First-principles data

- Ru4TbP12 [#204]: DFT (r2SCAN) plasma frequency 1.61 eV, rms Fermi velocity 2.32 ×10⁵ m/s, resistivity times mean free path 51.9 ×10⁻¹⁶ Ω m²
- IrRuBaGe2 [#119]: DFT (r2SCAN) plasma frequency 3.49 eV, rms Fermi velocity 5.16 ×10⁵ m/s, resistivity times mean free path 21.4 ×10⁻¹⁶ Ω m², lowest plasma frequency 2.95 eV, highest plasma frequency 4.38 eV, resistivity times mean free path along best axis 13.4 ×10⁻¹⁶ Ω m²
- AgPd6Ni2 [#187]: DFT (r2SCAN) plasma frequency 5.11 eV, rms Fermi velocity 4.94 ×10⁵ m/s, resistivity times mean free path 10.3 ×10⁻¹⁶ Ω m², lowest plasma frequency 2.14 eV, highest plasma frequency 6.07 eV, resistivity times mean free path along best axis 7.27 ×10⁻¹⁶ Ω m²
- Ba3Ag2Zn4 [C2/m]: DFT (r2SCAN) plasma frequency 3.87 eV, rms Fermi velocity 5.20 ×10⁵ m/s, resistivity times mean free path 18.6 ×10⁻¹⁶ Ω m², lowest plasma frequency 3.39 eV, highest plasma frequency 4.19 eV, resistivity times mean free path along best axis 17.3 ×10⁻¹⁶ Ω m²
- Cu4Mg2Sr [#140]: DFT (r2SCAN) plasma frequency 5.06 eV, rms Fermi velocity 6.26 ×10⁵ m/s, resistivity times mean free path 12.7 ×10⁻¹⁶ Ω m², lowest plasma frequency 4.63 eV, highest plasma frequency 5.81 eV, resistivity times mean free path along best axis 9.62 ×10⁻¹⁶ Ω m²
- SrPtAs2 [P2/m]: DFT (r2SCAN) plasma frequency 2.40 eV, rms Fermi velocity 7.09 ×10⁵ m/s, resistivity times mean free path 63.1 ×10⁻¹⁶ Ω m², lowest plasma frequency 1.65 eV, highest plasma frequency 2.83 eV, resistivity times mean free path along best axis 46.9 ×10⁻¹⁶ Ω m²
- Al7Ni3 [#229]: DFT (r2SCAN) plasma frequency 4.08 eV, rms Fermi velocity 5.74 ×10⁵ m/s, resistivity times mean free path 18.3 ×10⁻¹⁶ Ω m²
- Ag2Ca4N [#141]: DFT (r2SCAN) plasma frequency 3.17 eV, rms Fermi velocity 3.92 ×10⁵ m/s, resistivity times mean free path 22.8 ×10⁻¹⁶ Ω m², lowest plasma frequency 2.44 eV, highest plasma frequency 3.47 eV, resistivity times mean free path along best axis 18.9 ×10⁻¹⁶ Ω m²